DFT results

r2SCAN run on ZnGa3Al3 (space group P63/m) finished: unit-cell volume = 231.8 Å³, number of formula units Z = 2
HSE06 run on ThTi2O6 (space group P-31m) finished: volume of the conventional unit cell = 112.0 Å³, number of atoms in the cell = 9
r²SCAN+rVV10 run on CdKAs (space group P4/nmm, tetragonal) finished: cell volume = 161.3 Å³, number of atoms in the cell = 6, volume per atom = 26.89 Å³
PBEsol run on Ca2MgY3Te3Se3 (space group Cm) finished: unit cell volume (Z = 2) = 619.4 Å³
PET-MAD-S 1.6+D3(BJ) (machine-learned potential) run on PN2Cl5 (space group P1, triclinic) finished: volume of the conventional unit cell = 210.0 Å³, number of atoms in the cell = 8, volume per atom = 26.25 Å³
r2SCAN run on CuAsO4 (space group C2/c, monoclinic) finished: unit cell volume (Z = 4) = 323.8 Å³, volume per atom = 13.49 Å³
MACE-MPA-0+D3(BJ) (machine-learned potential) run on BiAlS3 (space group P3m1) finished: unit cell volume (Z = 1) = 117.9 Å³
r²SCANh run on perovskite ScNdO3 finished: cell volume = 258.2 Å³, number of atoms in the cell = 20
r2SCAN run on GaCu3Dy4 (space group R-3m, rhombohedral) finished: unit cell volume (hexagonal axes) = 501.6 Å³, number of atoms in the cell = 24
revPBE run on SnPbSTe (space group R3m, rhombohedral) finished: cell volume (hexagonal axes) = 377.2 Å³, number of atoms in the cell = 12, volume per atom = 31.44 Å³
HSE06 run on ZrThCu2N2Se2 (space group Pmma, orthorhombic) finished: cell volume = 273.1 Å³, number of atoms in the cell = 16
r2SCAN run on Zr7Sr2O16 (space group R-3, rhombohedral) finished: volume of the unit cell (hexagonal axes, 75 atoms) = 957.0 Å³
vdW-DF-C09 run on Ir4GeSi3 (space group R3) finished: cell volume V (hexagonal axes) = 329.8 Å³, number of formula units Z = 3
r2SCAN run on Zn2SeTe (space group Pmmn, orthorhombic) finished: unit cell volume (8 atoms) = 169.3 Å³, volume per atom = 21.16 Å³
AM05 run on RbO4I (space group F-43m, cubic) finished: unit cell volume = 607.2 Å³, number of atoms in the cell = 24, volume per atom = 25.30 Å³
WC run on TiZrPb2O6 (space group P4/mmm, tetragonal) finished: cell volume V = 132.6 Å³, number of atoms in the cell = 10
PET-MAD-S 1.6 (machine-learned potential) run on BiYNa2Se4 (space group P2/m, monoclinic) finished: volume of the conventional unit cell = 211.1 Å³, number of atoms in the cell = 8, volume per atom = 26.39 Å³
PBE run on HgBaS2 (space group Pmc21, orthorhombic) finished: unit cell volume = 462.7 Å³, number of atoms in the cell = 16
r2SCAN run on Zr2AuIn2 (space group P-4m2) finished: unit cell volume = 544.8 Å³, number of formula units Z = 5
PBEsol run on Ca4SSe3 (space group Pmmm) finished: volume of the unit cell (8 atoms) = 196.3 Å³, volume per atom = 24.54 Å³
EAM (force field) run on Cu6WTi2 (space group P6/mmm, hexagonal) finished: unit cell volume = 124.6 Å³, number of atoms in the cell = 9
SevenNet-0 (machine-learned potential) run on BiGa2SbO8 (space group Cmmm, orthorhombic) finished: unit cell volume = 283.2 Å³, number of formula units Z = 2, volume per atom = 11.80 Å³
r2SCAN run on Nb3Zn2N (space group P4132) finished: volume of the unit cell (Z = 4) = 339.6 Å³
LDA run on AuSrSi3 (space group Fmm2, orthorhombic) finished: unit cell volume (20 atoms) = 374.2 Å³